We ran PBEsol+DMFT on In2 Pd4 Zr3 (P-3m1) and found that its Sommerfeld coefficient is 10.251 mJ/(mol K²).
When paramontroseite vanadium(IV) oxide (VO2) (Pnma) is calculated with PBEsol+DMFT, the Sommerfeld coefficient is 27.783 mJ/(mol K²).
When Nb1 Pt1 S6 Sn1 (P3m1) is calculated with PBEsol+DMFT, the Sommerfeld coefficient is 7.506 mJ/(mol K²).
When a (010)-oriented film of Rh5 V1 (~11 Å thick, outermost Rh replaced by Ir) is calculated with PBEsol+DMFT, the Sommerfeld coefficient is 13.536 mJ/(mol K²).
We ran PBEsol+DMFT on Ga1 Ni1 P1 (F-43m) (cell parameters taken from NiAlP) and found that its Sommerfeld coefficient is 2.097 mJ/(mol K²).
We ran PBEsol+DMFT on MoRh8 (I4/mmm) (-3% biaxial strain in the (001) plane, other dimensions held) and found that its Sommerfeld coefficient is 25.857 mJ/(mol K²).
We ran PBEsol+DMFT on Al5 Ru1 (P-3m1) and found that its Sommerfeld coefficient is 6.768 mJ/(mol K²).
When iron pernitride (FeN2) (Pnnm) is calculated with PBEsol+DMFT, the Sommerfeld coefficient is 19.080 mJ/(mol K²).
We ran PBEsol+DMFT on Al1 Ga3 Pd4 Y2 (Amm2) and found that its Sommerfeld coefficient is 15.27 mJ/(mol K²).
When Pb1 Pd1 Se1 (Pca21) is calculated with PBEsol+DMFT, the Sommerfeld coefficient is 1.662 mJ/(mol K²).
We ran PBEsol+DMFT on Co2 Cr1 Mn1 Ta2 (C2/m) and found that its Sommerfeld coefficient is 20.694 mJ/(mol K²).
When Co2 Cr1(010) surface (Cmcm) (thickness t = 12.8 Å) is calculated with PBEsol+DMFT, the Sommerfeld coefficient is 22.329 mJ/(mol K²).